Simulation summary

Formula  Symmetry  Theory  Remark  Longitudinal-optical (LO) phonon frequency at the Brillouin zone center [1/cm]
rock-salt InTe  -  vdW-DF-cx  the same as its TO mode, since it is a metal in this method  91.5
aluminum tungsten oxide (Al2W3O12)  Pbcn  PBE+U  the highest of several in any direction  1018